{"compound": "agmantinite (Ag₂MnSnS₄)", "method": "r2SCAN", "rms displacement at 298 K (Ag, a) [Å]": 0.203, "rms displacement at 298 K (Ag, b) [Å]": 0.178, "rms displacement at 298 K (Ag, c) [Å]": 0.170, "rms displacement at 298 K (Mn, a) [Å]": 0.127, "rms displacement at 298 K (Mn, b) [Å]": 0.140, "rms displacement at 298 K (Mn, c) [Å]": 0.135}